crystal, space group, theory, result
lutetium nickel boride LuNi₄B, No. 191, GGA-PBE, unit cell volume (12 atoms) 144.5 Å³
lanthanum gallium silicide La₃Ga₃Si₂, No. 63, r²SCAN, conventional cell volume 774.1 Å³; number of atoms in the cell 32; volume per atom 24.19 Å³
magnesium dihydroxide, No. 92, r²SCAN, unit cell volume (Z = 4) 148.6 Å³
Zn₂SnSe₂Te, No. 139, LDA, cell volume (Z = 2) 268.6 Å³
KNa₈V₃O₃S₉, No. 4, HSE06, volume of the unit cell 1062 Å³; number of formula units Z 2
Ba₂Mg₅Pb₃ intermetallic, No. 72, r²SCAN, unit cell volume 1230 Å³; number of atoms in the cell 40
SbB₇N₈, No. 187, PBE+D3(BJ), unit-cell volume (Z = 1) 171.4 Å³
Zr₃HfTi₂Pd₆ intermetallic, No. 65, HSE06, unit-cell volume 421.0 Å³; number of formula units Z 2